Simulation summary

Within r²SCAN, NiZr4N2 (Cmcm, no. 63) is found to have an unscreened Drude ħω_p of 3.23 eV, a lowest principal unscreened plasma frequency of 2.25 eV, a lowest bulk plasmon energy of 16.51 eV, a solar absorptance αs (opaque) of 47 %, a daylight transmission at 10 nm thickness of 30 % and a bandwidth of hyperbolic dispersion of 0.00 eV.
Y4Rh3Bi8 (P-4m2) was studied in r2SCAN+rVV10, where its total spin magnetization with SOC equals 0.82 μB per formula unit.